Calculated properties

r2SCAN meta-GGA predicts that LaPdGe [P-6m2, hexagonal] has an average QTAIM atomic volume of La of 21.7 Å³, an average QTAIM atomic volume of Pd of 23.4 Å³ and an average QTAIM atomic volume of Ge of 22.7 Å³. r2SCAN meta-GGA gives Mg₂CuAu₉ [P4/mmm, tetragonal] an average QTAIM atomic volume of Mg of 5.6 Å³, an average QTAIM atomic volume of Cu of 11.7 Å³ and an average QTAIM atomic volume of Au of 20.0 Å³. r2SCAN meta-GGA predicts that Ti₂Ta₃Al₃ [Pmmm, orthorhombic] has an average QTAIM atomic volume of Ti of 11.3 Å³, an average QTAIM atomic volume of Ta of 21.0 Å³ and an average QTAIM atomic volume of Al of 16.0 Å³. r2SCAN meta-GGA predicts that Sc₆MnIn₂ [P-62m, hexagonal] has an average QTAIM atomic volume of Sc of 14.8 Å³, an average QTAIM atomic volume of Mn of 37.6 Å³ and an average QTAIM atomic volume of In of 40.0 Å³. r2SCAN+rVV10 gives SrPb₂USe₆ [R3, rhombohedral] an average QTAIM atomic volume of Sr of 19.8 Å³, an average QTAIM atomic volume of Pb of 26.8 Å³, an average QTAIM atomic volume of U of 19.0 Å³ and an average QTAIM atomic volume of Se of 36.7 Å³. r2SCAN+U+rVV10 predicts that NaPb₂MnBr₈ [P2/m, monoclinic] has an average QTAIM atomic volume of Na of 9.7 Å³, an average QTAIM atomic volume of Pb of 24.1 Å³, an average QTAIM atomic volume of Mn of 11.7 Å³ and an average QTAIM atomic volume of Br of 38.3 Å³. r2SCAN meta-GGA predicts that Pd₅Pb₃ [C2/c, monoclinic] has an average QTAIM atomic volume of Pd of 17.7 Å³ and an average QTAIM atomic volume of Pb of 21.1 Å³. r2SCAN meta-GGA gives ScRhIrZn [F-43m, cubic] an average QTAIM atomic volume of Sc of 9.1 Å³, an average QTAIM atomic volume of Rh of 18.0 Å³, an average QTAIM atomic volume of Ir of 21.2 Å³ and an average QTAIM atomic volume of Zn of 11.3 Å³. r2SCAN meta-GGA gives Y₄PdZn₃ [P4/mmm, tetragonal] an average QTAIM atomic volume of Y of 17.1 Å³, an average QTAIM atomic volume of Pd of 28.7 Å³ and an average QTAIM atomic volume of Zn of 27.1 Å³. r2SCAN+rVV10 predicts that Mn₂CrSe₆ [C2/m, monoclinic] has an average QTAIM atomic volume of Mn of 10.1 Å³, an average QTAIM atomic volume of Cr of 10.2 Å³ and an average QTAIM atomic volume of Se of 26.9 Å³. r2SCAN meta-GGA predicts that CsMgH₃ [R-3m, rhombohedral] has an average QTAIM atomic volume of Cs of 35.2 Å³, an average QTAIM atomic volume of Mg of 6.1 Å³ and an average QTAIM atomic volume of H of 13.9 Å³. r2SCAN meta-GGA gives NaEuCoH₆ [F-43m, cubic] an average QTAIM atomic volume of Na of 8.8 Å³, an average QTAIM atomic volume of Eu of 18.9 Å³, an average QTAIM atomic volume of Co of 10.9 Å³ and an average QTAIM atomic volume of H of 8.5 Å³. r2SCAN meta-GGA predicts that CrFe₂Pt [I4/mmm, tetragonal] has an average QTAIM atomic volume of Cr of 10.5 Å³, an average QTAIM atomic volume of Fe of 11.5 Å³ and an average QTAIM atomic volume of Pt of 19.6 Å³. r2SCAN meta-GGA gives Ti2WPd [P4/mmm] an average QTAIM atomic volume of Ti of 10.0 Å³, an average QTAIM atomic volume of W of 21.8 Å³ and an average QTAIM atomic volume of Pd of 20.4 Å³. r2SCAN+U predicts that Ba2MgMo4(P2O7)4 [P1] has an average QTAIM atomic volume of Ba of 25.3 Å³, an average QTAIM atomic volume of Mg of 5.2 Å³, an average QTAIM atomic volume of Mo of 16.4 Å³, an average QTAIM atomic volume of P of 2.9 Å³ and an average QTAIM atomic volume of O of 16.1 Å³. r2SCAN meta-GGA predicts that La₃Cu₂In₃ [P-62m, hexagonal] has an average QTAIM atomic volume of La of 24.3 Å³, an average QTAIM atomic volume of Cu of 21.9 Å³ and an average QTAIM atomic volume of In of 31.0 Å³.